Calculated properties

When Mg<sub>2</sub>Ge<sub>2</sub>Se<sub>2</sub>STe<sub>3</sub> [#8] is calculated with PBEsol (remark: doubtful: the cell and its end members may not have kept one structure), the ΔH<sub>mix</sub> relative to Mg<sub>2</sub>Ge<sub>2</sub>Se<sub>3</sub>Te<sub>3</sub> (Cm) and Mg<sub>2</sub>Ge<sub>2</sub>S<sub>3</sub>Te<sub>3</sub> (Cm) is -10.65 meV per atom.